Crystal & Symmetry & Case & Theory & Remark & Result \\
\hline
Zr2Ni2Sb & P4/mbm & - & r2SCAN meta-GGA & metallic, and in good metals electrons carry most of the heat & bulk over shear modulus 2.44; longitudinal sound speed 5.26 km/s; transverse sound speed 2.71 km/s; mean sound speed 3.03 km/s; Debye temperature 350 K; minimum lattice thermal conductivity 0.89 W/(m K) \\
Ba$_3$Sc$_4$O$_9$ & R$\bar{3}$, no. 148 & - & r2SCAN meta-GGA & - & mean linear thermal expansion at 300 K 10.4 ppm/K; mean linear thermal expansion from 300 to 1000 K 11.7 ppm/K; fully quasi harmonic thermal expansion at 300 K 11.0 ppm/K; mean Gruneisen parameter at 300 K 1.71; thermal pressure at 300 K 4.0 MPa/K; zero point swelling 0.70 % of volume \\
KNaCdTe2 & I-4m2 & - & r2SCAN+rVV10 & - & mean electron effective mass 0.19 m_e \\
Ba$_5$Ga$_3$Al$_2$Sn & P$\bar{6}$m2, no. 187 & - & r2SCAN meta-GGA & - & bulk modulus 30 GPa \\
Cs$_2$SnBr$_5$F & I4mm, no. 107 & - & r2SCAN+rVV10 & - & distance to the next valence band 0.12 eV \\
VW$_3$Mo$_4$ & Pmmm, no. 47 & - & r2SCAN meta-GGA & - & colour CIELAB (L*) 80; colour CIELAB (a*) 2; colour CIELAB (b*) 0.00; colour CIELAB (C*) 2 \\
CoZn$_2$Al$_6$ & I4/mmm, no. 139 & - & r2SCAN meta-GGA & - & density 3.97 g/cm³; energy above competing phases 71 meV/atom; cohesive energy 3.35 eV/atom; states at Fermi level 0.35 per eV per atom \\
SrMg2Sn2 & I4/mmm & -1.2% uniaxial strain along [110] & MACE-MPA-0 (machine-learned potential) & without LO-TO splitting & highest zone-center phonon frequency 229 cm-1 \\